Calculations on ZnWO4 (space group P21/c) with r²SCAN yield a C44 of 150 GPa, a C55 of 78.7 GPa, a C66 of 125 GPa, a C15 of 28.1 GPa, a C25 of -19.9 GPa and a C35 of -30.5 GPa.
Calculations on tetragonal HfRuPtGa (space group #119) with r²SCAN yield an average net Bader charge per Hf atom of 1.76 e, an average net Bader charge per Ru atom of -0.78 e, an average net Bader charge per Pt atom of -1.36 e and an average net Bader charge per Ga atom of 0.38 e.